First-principles data

crystal & symmetry & method & ΔE_hull [meV atom⁻¹] & cohesive energy [eV per atom] & density of states at the Fermi energy [per eV per atom] & bare linear specific-heat coefficient γ_b [mJ/(mol K²)] & density ρ [g cm⁻³] \\
\hline
Sc4Pd2Al & R-3m & r²SCAN & 88 & 4.59 & 0.86 & 14.28 & 4.98 \\